Simulation summary

compound & space group & case & theory & magnetization M [μB per atom] \\
\hline
CdZn3O4 & P3m1 & - & r2SCANh & 0.00 \\
Cu₂CrI₆ & R3 & - & optPBE-vdW & 0.30 \\
Sc12Ni5Bi & Immm & - & DFT-r2SCAN & 0.08 \\
Ir₂Co₃Ni₃ & Pmn2₁ & superlattice with 2/2 periodicity & HSE12s & 1.38 \\
HgGa₄As₄S & Cm & - & DFT-r2SCAN & 0.00 \\
NbWRu2Co2 & Imm2 & - & TM & 0.50 \\
MgCeSn & I4/mmm & - & WC & 0.28 \\
AuCrTe₄ & P2/m & - & r2SCAN+rVV10 & 0.00 \\
Gd₅As₂O₁₀Cl & C2/m & - & DFT-r2SCAN & 0.00 \\
CaNi₂GeN & Cmcm & - & DFT-r2SCAN & 0.14 \\
Nb7Fe8Sb8 & F-43m & - & DFT-r2SCAN & 0.00 \\
SrRhSi₂ & Cmcm & - & DFT-r2SCAN & 0.00 \\
La5Al & C2/m & - & DFT-r2SCAN & 0.00 \\
Pt₆Co₅Si & Cmmm & - & HISS & 1.05 \\
LiCuPdCl₆ & P4₂nm & - & DFT-r2SCAN & 0.00 \\
BaSc₂Bi₂ & I4/mmm & - & r2SCAN+rVV10 & 0.38 \\